Calculated properties

crystal, symmetry, case, theory, remark, result
ordered Hf0.5Zr0.5O2, Pc, "nearest-neighbor Va_Hf–Ta_Hf pair, an ordered alloy", r2SCAN, -, ε(1-/3-) − Ev 0.94 eV
BaN10Si7, Pc, "Va_N, site 2a at 0.22 0.16 0.34", DD-RSH-CAM, further charges may be stable, ε(3+/1+) − Ev 1.29 eV; Ec − ε(3+/1+) 5.02 eV; ε(1+/0) − Ev 3.78 eV; Ec − ε(1+/0) 2.52 eV; ε(0/1-) − Ev 4.42 eV; Ec − ε(0/1-) 1.89 eV
CaAgP, P-62m, Ca on Ag's site, r2SCAN with HSE06 band edges, -, ε(1+/0) − Ev 0.15 eV; Ec − ε(1+/0) 0.01 eV
InSiTe, R-3m, H_i, HSE06, -, ε(1+/1-) − Ev 0.41 eV; Ec − ε(1+/1-) 0.49 eV
"amorphous silicon-nitrogen-oxygen (40 at.% Si, 40 at.% N and 20 at.% O)", -, "Br_O, mean over sites", r2SCAN, the same calculation in HSE06 failed its lab check in oxides; a learned potential made the glass, ε(1+/0) − Ev 1.93 eV; ε(0/1-) − Ev 1.75 eV; ε(1+/1-) − Ev 1.84 eV
Ca3O7Ti2, Cmc2_1, "Li_Ca, site 8b at 0.19 0.24 0.08", r2SCAN with HSE06 band edges, -, ε(1+/1-) − Ev 0.99 eV; Ec − ε(1+/1-) 3.07 eV
Cu3GaIn2Se6, C2, "Va_Cu, site 2a at 0 0 0", DD-RSH-CAM, -, ε(0/1-) − Ev 0.04 eV; Ec − ε(0/1-) 1.34 eV
"amorphous indium-gallium-zinc-oxygen (14.3 at.% In, 14.3 at.% Ga, 14.3 at.% Zn and 57.1 at.% O)", -, "Mg_i, mean over sites", HSE06, this method failed its lab check; a learned potential made the glass; only 1 of 6 sites gave a value, ε(2+/0) − Ev 3.12 eV; Ec − ε(2+/0) -0.34 eV